Within r²SCAN+rVV10, Ta3SiTe6 (space group Pnma) is found to have a magnetic moment per formula unit of 0.00 μB.
Cu4O (space group C2/c) was studied in DFT-r2SCAN, where its magnetic moment per formula unit equals 0.16 μB.
Fe4BiBa2KO10 (space group P6_3mc) was studied in DFT-r2SCAN, where its magnetic moment per formula unit equals 0.00 μB.
Within DFT-r2SCAN, SnCd3Li2Sb4 (space group P4/mmm) is found to have a magnetic moment per formula unit of 0.00 μB.
NiV (space group Pm-3m) was studied in vdW-DF2 (remark: another spin order may be lower), where its magnetic moment per formula unit equals 1.21 μB.
Ni6CoFe (space group P4/mmm) was studied in WC, where its magnetic moment per formula unit equals 8.35 μB.
Ni5Au (space group P4/mmm) was studied in DFT-PBEsol (remark: another spin order may be lower), where its magnetic moment per formula unit equals 2.78 μB.
HfCa4N4 (space group P-1) was studied in HSE06+D3, where its magnetic moment per formula unit equals 0.00 μB.
MnAg20Au15 (space group Pmm2) was studied in DFT-r2SCAN (remark: the magnetic order is undecided), where its magnetic moment per formula unit equals 0.00 μB.
In3Ce (space group Pm-3m) was studied in B3LYP (remark: in its own antiferromagnetic order), where its magnetic moment per formula unit equals 0.00 μB.
V2Zn2Se3S3 (space group Pm) was studied in DFT-HSE06 (remark: another spin order may be lower), where its magnetic moment per formula unit equals 2.07 μB.
BiLiS2 (space group I4_1/amd) was studied in r²SCAN+rVV10, where its magnetic moment per formula unit equals 0.00 μB.
Be2Mn (space group Fd-3m) was studied in DFT-r2SCAN, where its magnetic moment per formula unit equals 0.00 μB.
Within r²SCANh, BiRaO2I (space group Cmcm) is found to have a magnetic moment per formula unit of 0.00 μB.
PdSbAs (space group P213) was studied in DFT-r2SCAN, where its magnetic moment per formula unit equals 0.00 μB.
Within DFT-PBEsol, GaCu2Ca2 (space group Immm) is found to have a magnetic moment per formula unit of 0.00 μB.